According to r²SCAN, HfTiGaC (space group P3̄m1, #164) has an energy above hull of 44 meV/atom, a cohesive energy of 6.19 eV/atom, a states at Fermi level of 0.30 per eV per atom, an unenhanced Sommerfeld coefficient of 2.80 mJ/(mol K²), a density of 8.55 g/cm³ and a formation energy with spin-orbit coupling of -0.818 eV/atom.

According to r2SCAN+rVV10, Rb₂Np₂PuSe₆ (space group C2/m, #12) has an energy above hull of 7 meV/atom, a cohesive energy of 4.61 eV/atom, a states at Fermi level of 0.25 per eV per atom, an unenhanced Sommerfeld coefficient of 6.6 mJ/(mol K²) and a density of 6.09 g/cm³.

According to r²SCAN, ZnMo2O7 (space group P21) has an isochoric heat capacity (50 K) of 45 J/(mol K), an isochoric heat capacity (100 K) of 94 J/(mol K), an isochoric heat capacity (200 K) of 154 J/(mol K), an isochoric heat capacity (298 K) of 185 J/(mol K), an isochoric heat capacity (600 K) of 225 J/(mol K) and an isochoric heat capacity (1000 K) of 240 J/(mol K).

According to r2SCAN+rVV10, Si₀.₅₆La₀.₃Mg₀.₀₈K₀.₀₆O₁.₆₈ glass (remark: a learned potential made the glass) has a vibrational entropy at 300 K of 2.24 k_B per atom and a zero-point energy of 84.4 meV/atom.

According to r²SCAN, Rb2MgHg3F12 (space group R-3m) has an energy above hull of 80 meV/atom, a cohesive energy of 2.95 eV/atom, a states at Fermi level of 0.28 per eV per atom, an unenhanced Sommerfeld coefficient of 11.9 mJ/(mol K²), a density of 5.02 g/cm³ and a formation energy with spin-orbit coupling of -2.114 eV/atom.

At the r2SCAN+rVV10 level, CuIn₃P₂Te₂ (space group P4̄m2, #115) shows a vibrational entropy (50 K) of 52.0 J/(mol K), a vibrational entropy (100 K) of 122.4 J/(mol K), a vibrational entropy (200 K) of 229.6 J/(mol K), a vibrational entropy (298 K) of 301.6 J/(mol K), a vibrational entropy (600 K) of 436.0 J/(mol K) and a vibrational entropy (1000 K) of 537.6 J/(mol K).

According to r²SCAN, LuYO₂(O₂) (space group Cm, #8) has an isochoric heat capacity (50 K) of 15.6 J/(mol K), an isochoric heat capacity (100 K) of 46.2 J/(mol K), an isochoric heat capacity (200 K) of 94.2 J/(mol K), an isochoric heat capacity (298 K) of 117.0 J/(mol K), an isochoric heat capacity (600 K) of 139.8 J/(mol K) and an isochoric heat capacity (1000 K) of 145.8 J/(mol K).

According to r²SCAN, Mg4AgAu2 (space group R-3m) has an energy above hull of 0.0 meV/atom, a cohesive energy of 2.83 eV/atom, a states at Fermi level of 0.28 per eV per atom, an unenhanced Sommerfeld coefficient of 4.62 mJ/(mol K²), a density of 7.39 g/cm³ and a formation energy with spin-orbit coupling of -0.482 eV/atom.

According to r²SCAN, Ni5Al3 (space group Cmmm) has an isochoric heat capacity (50 K) of 24.0 J/(mol K), an isochoric heat capacity (100 K) of 87.2 J/(mol K), an isochoric heat capacity (200 K) of 154.4 J/(mol K), an isochoric heat capacity (298 K) of 176.8 J/(mol K), an isochoric heat capacity (600 K) of 193.6 J/(mol K) and an isochoric heat capacity (1000 K) of 197.6 J/(mol K).

At the PET-OMAD-S (machine-learned potential) level, IrPTe (space group P213) shows a lowest optical phonon at the zone centre (negative if imaginary) of 101.3 cm⁻¹, a mean linear thermal expansion coefficient at 300 K of 6.092 10⁻⁶/K, a mean Grüneisen parameter at 300 K of 1.433, a heat capacity at constant pressure at 300 K of 67.95 J/(mol K) and an entropy at 298.15 K of 84.00 J/(mol K).

According to r2SCAN+rVV10, diaboleite (Pb₂Cu(OH)₄Cl₂) has an isochoric heat capacity (50 K) of 69 J/(mol K), an isochoric heat capacity (100 K) of 126 J/(mol K), an isochoric heat capacity (200 K) of 190 J/(mol K), an isochoric heat capacity (298 K) of 226 J/(mol K), an isochoric heat capacity (600 K) of 269 J/(mol K) and an isochoric heat capacity (1000 K) of 287 J/(mol K).

According to PBEsol+DMFT, vanadium dioxide (VO2) (space group I4/m, #87) has an electronic heat capacity coefficient γ of 37.14 mJ/(mol K²).

At the r²SCAN level, Hf₅Ir₃ (space group P6₁22, #178) shows an energy above hull of 4 meV/atom, a cohesive energy of 7.52 eV/atom, a states at Fermi level of 0.80 per eV per atom, an unenhanced Sommerfeld coefficient of 15.12 mJ/(mol K²), a density of 16.08 g/cm³ and a formation energy with spin-orbit coupling of -0.880 eV/atom.

According to PBEsol+DMFT, TiMoC(112̄0) surface (space group R3m, #160) (7.5 Å film) has an electronic heat capacity coefficient γ of 6.720 mJ/(mol K²).

According to r²SCAN, U₄FeGa₁₂ (space group Im3̄m, #229) has an isochoric heat capacity (50 K) of 150 J/(mol K), an isochoric heat capacity (100 K) of 304 J/(mol K), an isochoric heat capacity (200 K) of 388 J/(mol K), an isochoric heat capacity (298 K) of 406 J/(mol K), an isochoric heat capacity (600 K) of 420 J/(mol K) and an isochoric heat capacity (1000 K) of 423 J/(mol K).

At the r²SCAN level, Ta₂Co₃Si (space group P6₃/mmc, #194) shows an energy above hull of 14 meV/atom, a cohesive energy of 6.19 eV/atom, a states at Fermi level of 0.91 per eV per atom, an unenhanced Sommerfeld coefficient of 12.96 mJ/(mol K²), a density of 12.55 g/cm³ and a formation energy with spin-orbit coupling of -0.402 eV/atom.